First-principles data

According to r2SCAN+rVV10, monoclinic NbSe2Br2 (space group C2/m, no. 12) has an electron mass (at 34° from c) of 0.33 m_e, an electron mass (at 34° from the normal to the bc plane) of 3.2 m_e and an electron mass (along b) of 6.6 m_e.

At the r2SCAN+rVV10 level, monoclinic Al(NO3)3·6H2O (space group C2/c, no. 15) shows an electron mass (at 9° from c) of 5.8 m_e, an electron mass (along b) of 16 m_e and an electron mass (at 9° from the normal to the bc plane) of 35 m_e.

At the r2SCAN+U level, tetragonal BaMn2(PO4)2 (space group I4_1/acd, no. 142) shows an electron mass (in the ab plane) of 0.77 m_e and an electron mass (along c) of 0.70 m_e.

At the r2SCAN+U level, Mn5Cr3O16 (space group Cm) shows an electron mass (along b) of 2.7 m_e, an electron mass (at 19° from the normal to the ab plane) of 4.1 m_e and an electron mass (at 19° from a) of 5.4 m_e.

According to r2SCAN+rVV10, FrRbTe5 (space group Cm) has an electron mass (at 22° from [101]) of 0.093 m_e, an electron mass (at 20° from [10−1]) of 3.0 m_e and an electron mass (along b) of 3.7 m_e.

At the DFT-r2SCAN level, monoclinic Sm3ONSe2 (space group C2/m, no. 12) shows an electron mass (along b) of 0.40 m_e, an electron mass (at 16° from c) of 2.8 m_e and an electron mass (at 16° from the normal to the bc plane) of 4.5 m_e.

At the DFT-r2SCAN level, monoclinic Rb4MgCdSn2 (space group C2/m, no. 12) shows an electron mass (at 2° from c) of 0.33 m_e, an electron mass (along b) of 0.65 m_e and an electron mass (at 2° from the normal to the bc plane) of 1.3 m_e.

According to DFT-r2SCAN, monoclinic La2MnAlS6 (space group P2_1/c, no. 14) has an electron mass (at 14° from [10−1]) of 4.1 m_e, an electron mass (at 22° from [101]) of 8.1 m_e and an electron mass (along b) of 10 m_e.

According to DFT-r2SCAN, rhombohedral KBH4 (space group R-3m, no. 166) has an electron mass (in the ab plane) of 0.63 m_e and an electron mass (along c) of 0.62 m_e.

According to r2SCAN+rVV10, C14H8Cl5O3PS (space group P-1) has an electron mass (at 15° from [1−1−1]) of 2.4 m_e, an electron mass (at 17° from the normal to the bc plane) of 5.3 m_e and an electron mass (at 19° from [01−1]) of 7.1 m_e.

At the r2SCAN+rVV10 level, MnThTe3 (space group Cmcm) shows an electron mass (along c) of 0.80 m_e, an electron mass (along a) of 0.88 m_e and an electron mass (along b) of 1.7 m_e.

At the r2SCAN+rVV10 level, trigonal Cs2AgAlCl6 (space group P-3m1, no. 164) shows an electron mass (in the ab plane) of 0.44 m_e and an electron mass (along c) of 0.42 m_e.

According to r2SCAN+rVV10, triclinic C14H14ClN (space group P-1, no. 2) has an electron mass (at 7° from [111]) of 1.1 m_e, an electron mass (at 18° from [1−1−1]) of 6.0 m_e and an electron mass (at 19° from [11−1]) of 38 m_e.

At the r2SCAN+rVV10 level, orthorhombic C4H9O3ReS (space group P2_12_12_1, no. 19) shows an electron mass (along a) of 10 m_e, an electron mass (along c) of 20 m_e and an electron mass (along b) of 24 m_e.

At the r2SCAN+U level, AlVF5 (space group Immm) shows an electron mass (along a) of 2.8 m_e.

At the r2SCAN+rVV10 level, Cs3Lu2Cl9 (space group R-3c) shows an electron mass (in the ab plane) of 7.5 m_e and an electron mass (along c) of 1.6 m_e.

According to DFT-r2SCAN, monoclinic CaLa2PdO6 (space group P2_1/c, no. 14) has an electron mass (along b) of 1.9 m_e, an electron mass (at 15° from a) of 2.8 m_e and an electron mass (at 15° from the normal to the ab plane) of 3.0 m_e.

At the DFT-r2SCAN level, monoclinic Y2TeO6 (space group P2_1/c, no. 14) shows an electron mass (along b) of 0.68 m_e, an electron mass (at 4° from the normal to the bc plane) of 0.85 m_e and an electron mass (at 4° from c) of 0.96 m_e.

At the DFT-r2SCAN level, K2Pt(IO3)6 (space group R-3) shows an electron mass (in the ab plane) of 17 m_e and an electron mass (along c) of 23 m_e.

According to r2SCAN+rVV10, orthorhombic Rb2PdI3F (space group Amm2, no. 38) has an electron mass (along b) of 0.23 m_e, an electron mass (along c) of 0.62 m_e and an electron mass (along a) of 5.3 m_e.

According to DFT-r2SCAN, trigonal Cs3TlTe2O8 (space group P-3m1, no. 164) has an electron mass (in the ab plane) of 0.58 m_e and an electron mass (along c) of 1.7 m_e.

At the r2SCAN+rVV10 level, monoclinic Li3NpPu2Te6 (space group C2/m, no. 12) shows an electron mass (along b) of 7.7 m_e, an electron mass (along a) of 8.5 m_e and an electron mass (normal to the ab plane) of 26 m_e.

At the DFT-r2SCAN level, MgIn2F8 (space group C2/m) shows an electron mass (at 4° from [10−1]) of 0.49 m_e, an electron mass (along b) of 0.50 m_e and an electron mass (at 21° from the normal to the ab plane) of 0.57 m_e.

At the DFT-r2SCAN level, triclinic ZnAl2Se3S (space group P1, no. 1) shows an electron mass (at 3° from [110]) of 0.20 m_e, an electron mass (at 8° from [1−10]) of 0.25 m_e and an electron mass (at 8° from the normal to the ab plane) of 0.39 m_e.